{"formula": "orthorhombic CuTe(001)/tetragonal HfSiO4(100)", "xc": "r2SCAN+rVV10 with HSE06 band edges", "remark": "this method failed a lab check: a barrier's change between two metals on one substrate", "n-type SBH [eV]": 3.07, "p-type SBH [eV]": 4.22}
{"formula": "tetragonal Pt2Si(112)/hexagonal AgAlO2(10-10)", "xc": "r2SCAN+rVV10 with HSE06 band edges", "remark": "this method failed a lab check: a barrier's change between two metals on one substrate", "n-type SBH [eV]": 1.35, "p-type SBH [eV]": 1.53}
{"formula": "hexagonal TaS2(0001)/cubic VFeSb(110)", "xc": "r2SCAN+rVV10 with HSE06 band edges", "remark": "this method failed a lab check: a barrier's change between two metals on one substrate", "n-type SBH [eV]": 0.698, "p-type SBH [eV]": 0.746}
{"formula": "cubic Ir(110)/cubic Mg2Si(110), fit 2", "xc": "r2SCAN+rVV10 with HSE06 band edges", "remark": "this method failed a lab check: a barrier's change between two metals on one substrate", "n-type SBH [eV]": 0.327, "p-type SBH [eV]": 0.210}
{"formula": "cubic Nb3Ge(100)/orthorhombic Bi2TeO6(010)", "xc": "r2SCAN+rVV10 with HSE06 band edges", "remark": "this method failed a lab check: a barrier's change between two metals on one substrate", "n-type SBH [eV]": 0.175, "p-type SBH [eV]": 2.79}
{"formula": "Mo/SiGe(001) interface", "xc": "r2SCAN with HSE06 band edges", "remark": "this method failed a lab check: a barrier's change between two nitrides or other such compounds on Si or Ge", "n-type SBH [eV]": 0.727, "p-type SBH [eV]": 0.307}
{"formula": "Er on ZnSe(110)", "xc": "r2SCAN with HSE06 band edges", "remark": "this method failed a lab check: a barrier's change between two contacts on one III–V crystal; this method failed a lab check: a barrier's change between two nitrides or other such compounds on Si or Ge; 4f levels left out", "n-type SBH [eV]": 0.40, "p-type SBH [eV]": 1.89}
{"formula": "tetragonal Pa(110)/tetragonal MgF2(101)", "xc": "r2SCAN+rVV10 with HSE06 band edges", "remark": "this method failed a lab check: a barrier's change between two metals on one substrate", "n-type SBH [eV]": 2.38, "p-type SBH [eV]": 7.25}
{"formula": "RuAl(110) in contact with B-type pentoxide-structured Ta2O5(111)", "xc": "r2SCAN+rVV10 with HSE06 band edges", "n-type SBH [eV]": 1.16}
{"formula": "Im-3m Na(100) on Fd-3m CoCr2O4(100)", "xc": "r2SCAN+rVV10 with HSE06 band edges", "remark": "this method failed a lab check: a barrier's change between two metals on one substrate", "n-type SBH [eV]": 1.87, "p-type SBH [eV]": 1.98}
{"formula": "Fe(110) in contact with K-ended cubic perovskite-structured KMgF3(001)", "xc": "r2SCAN+rVV10 with HSE06 band edges", "n-type SBH [eV]": 4.25}
{"formula": "Nb3In/Si(110) interface", "xc": "r2SCAN with HSE06 band edges", "remark": "this method failed its lab check", "n-type SBH [eV]": 0.45, "p-type SBH [eV]": 0.67}